Calculated properties

We ran r2SCAN on H_i at the Ag(110)/GaAs(110) interface (1.1×10¹⁴/cm²) (remark: another sort of site lies lower; an idealized interface; this method failed its lab check on Si and Ge) and found that its segregation energy (from the interior of GaAs) is -1.53 eV, its segregation energy (from the interior of Ag) is -0.49 eV and its shift of the electron barrier (doped less clean) is 0.02 eV.

We ran r2SCAN on fluorine interstitial at the TiGe₂(010)/Ge(001) interface (1.24×10¹⁴/cm²) (remark: another sort of site lies lower; the contact is strongly strained; an idealized interface; this method failed its lab check) and found that its segregation energy (from the interior of Ge) is -1.59 eV, its segregation energy (from the interior of TiGe2) is -1.35 eV and its partition energy (inside TiGe2 less inside Ge) is -0.24 eV.

When hydrogen interstitial at the PtSi(110)/Si(111) interface (1.3×10¹⁴/cm²) is calculated with HSE06 (remark: another sort of site lies lower; a lone dopant may differ; an idealized interface; the same calculation in r2SCAN failed its lab check), the segregation energy (from the interior of Si) is -1.45 eV, the segregation energy (from the interior of PtSi) is -1.22 eV, the partition energy (inside PtSi less inside Si) is -0.23 eV and the shift of the electron barrier (doped less clean) is 0.14 eV.

When O as an interstitial at the interface of Er3Si5(11-21) on Si(001) (0.42×10¹⁴ per cm²) is calculated with r2SCAN (remark: an idealized interface; this method failed its lab check), the segregation energy (from the interior of Si) is -1.86 eV, the segregation energy (from the interior of Er3Si5) is -0.88 eV and the shift of the electron barrier (doped less clean) is -0.06 eV.

When Zn in place of Al or Ga at the interface of AlAs on GaAs(001) (1.56×10¹⁴ per cm²) is calculated with r2SCAN, the segregation energy (from the interior of GaAs) is 0.05 eV, the segregation energy (from the interior of AlAs) is -0.23 eV and the partition energy (inside AlAs less inside GaAs) is 0.28 eV.

When interstitial copper at the interface of Si₀.₅Ge₀.₅ grown on (001)-oriented silicon (1.69×10¹⁴/cm²) is calculated with r2SCAN (remark: another sort of site lies lower; the alloy is an ordered stand-in), the segregation energy (from the interior of Si) is -0.01 eV, the segregation energy (from the interior of Si0.5Ge0.5) is -0.28 eV and the partition energy (inside Si0.5Ge0.5 less inside Si) is 0.27 eV.

When F_i at the NiSi₀.₅Ge₀.₅(010)/Si₀.₅Ge₀.₅(001) interface (1.62×10¹⁴/cm²) is calculated with HSE06 (remark: another sort of site lies lower; a nearly equal site gives another shift; a lone dopant may differ; an idealized interface; the same calculation in r2SCAN failed its lab check), the segregation energy (from the interior of Si0.5Ge0.5) is -1.12 eV, the segregation energy (from the interior of NiSi0.5Ge0.5) is -2.34 eV, the partition energy (inside NiSi0.5Ge0.5 less inside Si0.5Ge0.5) is 1.21 eV and the shift of the electron barrier (doped less clean) is 0.05 eV.

When a substitutional Sn impurity (Ge or Si site) at the Ge-on-Si(111) interface (0.65×10¹⁴/cm²) is calculated with r2SCAN, the segregation energy (from the interior of Si) is -0.07 eV, the segregation energy (from the interior of Ge) is -0.13 eV and the shift of the band offsets (Ge less Si) is 0.00 eV.

We ran r2SCAN on Ga_Ge at the GeO₂/Ge(111) heterointerface (1.79×10¹⁴/cm²) (remark: an idealized interface; this method failed its lab check) and found that its segregation energy (from the interior of Ge) is -0.22 eV.

When Te_Ge at the GaAs/Ge(110) heterointerface (1.46×10¹⁴/cm²) is calculated with HSE06, the segregation energy (from the interior of Ge) is -0.30 eV.

We ran r2SCAN on Te substituting for Ge or Si at the Si₀.₅Ge₀.₅/Si(001) heterointerface (1.69×10¹⁴/cm²) (remark: the alloy is an ordered stand-in) and found that its segregation energy (from the interior of Si) is -0.03 eV, its segregation energy (from the interior of Si0.5Ge0.5) is -0.09 eV and its partition energy (inside Si0.5Ge0.5 less inside Si) is 0.06 eV.

We ran r2SCAN on W in place of Ti at the interface of TiC(111) on 4H-SiC(000-1) (3.05×10¹⁴ per cm²) (remark: an idealized interface; this method failed its lab check on Si and Ge) and found that its segregation energy (from the interior of TiC) is 0.27 eV and its shift of the electron barrier (doped less clean) is 0.12 eV.

When Ge(001)/NiGe(001) heterointerface with As atoms occupying Ge sites (1.03×10¹⁴/cm²) is calculated with r2SCAN (remark: the contact is strongly strained; the reference site may not be converged; an idealized interface; this method failed its lab check), the segregation energy (from the interior of Ge) is -1.01 eV, the segregation energy (from the interior of NiGe) is -0.51 eV and the partition energy (inside NiGe less inside Ge) is -0.51 eV.

We ran HSE06 on Zr dopant on the interfacial Ti site of the TiSi(101)/Si(001) contact (1.69×10¹⁴/cm²) (remark: an idealized interface; the same calculation in r2SCAN failed its lab check) and found that its segregation energy (from the interior of TiSi) is -0.04 eV and its shift of the electron barrier (doped less clean) is -0.01 eV.